First-principles data

Q: What does PBEsol with spin–orbit coupling give for Zr4InSnC2 (P-6m2)?
A: The phonon energy at 50% accumulation of the 77 K electrical resistivity is 13 meV.

Task: estimate the PBEsol with spin–orbit coupling result for tetragonal NiIrZn2 (P4/mmm, tetragonal).
Answer: phonon energy at 50% accumulation of the 77 K electrical resistivity 10 meV